Computed values

Calculations on CaGeP<sub>2</sub> in I-42d, no. 122 with PET-OMAD-S (machine-learned potential) yield a unit cell volume of 358.2 Å³, a number of formula units Z of 4 and a volume per atom of 22.39 Å³.
Calculations on C6Cl2N2S4 in P21/c with r²SCAN+D3(BJ) yield a volume of the unit cell of 465.6 Å³, a number of atoms in the cell of 28 and a volume per atom of 16.63 Å³.
Calculations on the Sc-Cu-Ga compound ScCu<sub>2</sub>Ga<sub>4</sub> in R-3m, no. 166 with r²SCAN yield a conventional cell volume (hexagonal axes) of 330.6 Å³, a number of atoms in the cell of 21 and a volume per atom of 15.74 Å³.
With DFT-LDA, we obtain for Ca3La3As2PS3 in Cm a cell volume V of 596.4 Å³ and a number of atoms in the cell of 24.
With r²SCAN+D3(BJ), we obtain for Ag3AlGa2S3Se3 in Cm a volume of the unit cell of 532.5 Å³ and a number of formula units Z of 2.
With r²SCAN+rVV10, we obtain for K<sub>6</sub>Si<sub>2</sub>OS<sub>6</sub> in P2<sub>1</sub>/c, no. 14 a cell volume of 773.1 Å³ and a number of atoms in the cell of 30.
Calculations on CoBr3 in C2/m with r²SCAN+rVV10 yield a unit-cell volume of 385.8 Å³, a number of atoms in the cell of 16 and a volume per atom of 24.11 Å³.
Calculations on Ge2ZrTiO6 in I4mm with GGA-PBEsol yield a cell volume V of 263.3 Å³ and a number of formula units Z of 2.
With r²SCAN, we obtain for ScHf4C5 in I4/m a cell volume of 250.2 Å³ and a number of atoms in the cell of 20.
Calculations on In4PAs3 in P-4m2 with PET-OMat-S (machine-learned potential) yield a unit cell volume of 230.6 Å³ and a number of formula units Z of 1.
With r²SCAN, we obtain for Mg<sub>2</sub>GaIn<sub>3</sub>O<sub>8</sub> (magnesium gallium indium oxide) in R-3m, no. 166 a volume of the unit cell (hexagonal axes) of 513.0 Å³ and a number of atoms in the cell of 42.
Calculations on Si<sub>3</sub>Ge<sub>2</sub>Sn in I-4m2, no. 119 with GGA-PBEsol yield a volume of the conventional unit cell (Z = 2) of 275.8 Å³.
With GGA-PBE, we obtain for MgZnO<sub>2</sub> (magnesium zinc oxide) in P-6m2, no. 187 a unit cell volume (4 atoms) of 46.31 Å³.
With GGA-PBE, we obtain for Cd<sub>4</sub>SnSiO<sub>8</sub> in F-43m, no. 216 a unit cell volume of 749.4 Å³ and a number of atoms in the cell of 56.
Calculations on Ti4Ta2Nb2Mo in P-1 with r²SCAN yield a unit cell volume of 155.7 Å³ and a number of formula units Z of 1.
With r²SCAN, we obtain for the La-Rh-Ag compound La<sub>2</sub>RhAg in P2<sub>1</sub>/m, no. 11 a volume of the conventional unit cell of 213.2 Å³ and a number of formula units Z of 2.
With r²SCAN, we obtain for ScMoO<sub>4</sub>Cl in C2/m, no. 12 a cell volume V (28 atoms) of 529.8 Å³ and a volume per atom of 18.92 Å³.
Calculations on CaRh2Si2 in I4/mmm with GGA-PBEsol yield a unit cell volume of 163.5 Å³, a number of formula units Z of 2 and a volume per atom of 16.35 Å³.
Calculations on Na2SrHgSb2 in P3m1 with r²SCAN+rVV10 yield a cell volume (Z = 1) of 174.0 Å³.
Calculations on 3R-WS<sub>2</sub> with optB88-vdW yield a unit cell volume (hexagonal axes, 9 atoms) of 164.6 Å³.
With PW91, we obtain for Mg2SiO4 in Fd-3m a unit cell volume of 540.3 Å³, a number of atoms in the cell of 56 and a volume per atom of 9.648 Å³.
Calculations on MoC2 in P6222 with GGA-PBEsol yield a cell volume V (9 atoms) of 76.95 Å³.
Calculations on the Rh-In compound RhIn<sub>3</sub> in Pm-3m, no. 221 with r²SCAN yield a volume of the conventional unit cell of 78.98 Å³ and a number of formula units Z of 1.
Calculations on Pr2NiO4 in P42/ncm with r²SCAN+U yield a unit cell volume (28 atoms) of 374.9 Å³ and a volume per atom of 13.39 Å³.